Computed values

[OFR2] Rb2TaSI5 (space group I4mm): unit cell volume (18 atoms) = 689.1 Å³
[r2SCAN] Mg4Te3S (space group Cm): unit cell volume = 490.5 Å³, number of formula units Z = 2
[PET-OMat-S (machine-learned potential)] ZrSe (space group No. 194): cell volume = 79.89 Å³, number of formula units Z = 2, volume per atom = 19.97 Å³
[optB88-vdW] SnZn (space group No. 119): volume of the conventional unit cell (4 atoms) = 93.72 Å³, volume per atom = 23.43 Å³
[PET-OMat-S (machine-learned potential)] FePrSi (space group No. 129) (remark: doubtful: it relaxed to a cell whose proportions differ from the given one's by over 8%): volume of the conventional unit cell = 119.2 Å³, number of atoms in the cell = 6
[MS2] GaMo4S8 (space group F-43m): volume of the conventional unit cell (52 atoms) = 932.4 Å³, volume per atom = 17.93 Å³
[MACE-MPA-0 (machine-learned potential)] orthorhombic CuSrO2: unit cell volume (Z = 4) = 235.7 Å³
[HSE06] CsIrS2O8 (space group No. 12): unit-cell volume (Z = 2) = 365.5 Å³, volume per atom = 15.23 Å³
[r2SCAN] Zr2SiGeO8 (space group I-4): volume of the conventional unit cell = 245.3 Å³, number of atoms in the cell = 24
[r²SCAN+U] TaTiCrO6 (space group No. 163): unit cell volume = 190.6 Å³, number of formula units Z = 2
[MACE-MPA-0+D3(BJ) (machine-learned potential)] α-Bi2SeO5: unit cell volume = 1033 Å³, number of atoms in the cell = 64, volume per atom = 16.14 Å³
[revTPSS] Al2PAs (space group No. 160): volume of the conventional unit cell (hexagonal axes) = 261.0 Å³, number of formula units Z = 3, volume per atom = 21.75 Å³
[PBEsol] Na2S (space group P63/mmc): cell volume = 119.8 Å³, number of atoms in the cell = 6, volume per atom = 19.97 Å³
[EAM (force field)] AuNiAg2 (space group No. 123): volume of the conventional unit cell (Z = 1) = 62.65 Å³
[rev-vdW-DF2] gallium telluride (GaTe) (space group No. 166): unit-cell volume (hexagonal axes) = 370.4 Å³, number of atoms in the cell = 12, volume per atom = 30.87 Å³
[PET-OMAD-S (machine-learned potential)] Zn7PbO8 (space group No. 156): conventional cell volume (16 atoms) = 202.8 Å³
[PBEsol] AlPdZrLi (space group No. 131): conventional cell volume = 127.9 Å³, number of atoms in the cell = 8
[PET-OMAD-S (machine-learned potential)] LaIn2NaP2 (space group No. 164): unit cell volume = 132.9 Å³, number of formula units Z = 1
[r²SCAN+U] Ba2Mn(BO3)2 (space group R-3m): cell volume (hexagonal axes) = 427.0 Å³, number of formula units Z = 3
[WC] AgRb2SbI6 (space group No. 123): cell volume (Z = 1) = 410.2 Å³, volume per atom = 41.02 Å³
[r2SCAN] Be2Mn3Ge3 (space group No. 63): volume of the conventional unit cell (Z = 4) = 431.0 Å³, volume per atom = 13.47 Å³
[r2SCAN] InZn5Cu6 (space group No. 65): unit cell volume = 315.1 Å³, number of atoms in the cell = 24
[HSE06] OsScBiKO6 (space group No. 4): unit cell volume (Z = 2) = 262.2 Å³
[MACE-MPA-0 (machine-learned potential)] Cd3SSe2 (space group No. 156): conventional cell volume (Z = 2) = 346.8 Å³
[r2SCAN] Sc4ZnN3 (space group No. 194): unit-cell volume (Z = 2) = 217.3 Å³
[PBE] ZnAl (space group No. 51): unit-cell volume = 64.85 Å³, number of formula units Z = 2
[r²SCAN+rVV10] CuCs2PS4 (space group No. 70): cell volume (64 atoms) = 1821 Å³, volume per atom = 28.46 Å³
[r²SCAN+U] NiFeOF3 (space group P-421m): unit-cell volume (Z = 4) = 264.5 Å³, volume per atom = 11.02 Å³
[r2SCAN] Sc3LaO6 (space group No. 194): cell volume V = 253.6 Å³, number of formula units Z = 2
[SCAN+rVV10] SbN2Se2 (space group No. 12): unit cell volume = 251.0 Å³, number of formula units Z = 2, volume per atom = 25.10 Å³
[PET-OMat-S (machine-learned potential)] Ir3Pt2CoFe2 (space group No. 25): unit cell volume (Z = 1) = 109.6 Å³
[r2SCAN] Gd4Mo4O11 (space group Pbam): unit cell volume = 984.2 Å³, number of formula units Z = 4, volume per atom = 12.95 Å³